First-principles data

Compound  Space group  Functional  Result
barium zirconium tin oxide Ba$_{2}$ZrSnO$_{6}$  Fm$\bar{3}$m, no. 225  r2SCAN  highest NQR line (O) 0.897 MHz
CuRh2O4  Fd-3m  r²SCAN+U  highest NQR line (O) 0.113 MHz
LaTc2Al2B  P4/mmm  r2SCAN  highest NQR line (B) 0.810 MHz
sodalite-type Li$_{4}$Be$_{3}$(AsO$_{4}$)$_{3}$Cl  -  r2SCAN  highest NQR line (O) 2.35 MHz; field gradient Vzz (Cl) 0.00 ×10²¹ V/m²
Ba2ZrTiO6  Fm-3m  r2SCAN  highest NQR line (O) 0.183 MHz
Cs$_{2}$LiGdCl$_{6}$ elpasolite  -  r²SCAN+rVV10  highest NQR line (Cl) 3.71 MHz
sodium tin antimonide NaSnSb  P6$_{3}$mc, no. 186  r²SCAN+rVV10  highest NQR line (Sb) 32.8 MHz